orthorhombic TaNbMn2Cr2 (Imm2, #44); DFT (PBEsol) (remark: another spin order may be lower); total magnetic moment per formula unit: 1.49 μB
tetragonal IrCu (P4/nmm, #129); r2SCAN meta-GGA; total magnetic moment per formula unit: 0.00 μB
AlB2-type titanium diboride (P6/mmm, #191); DFT (PBE); total magnetic moment per formula unit: 0.00 μB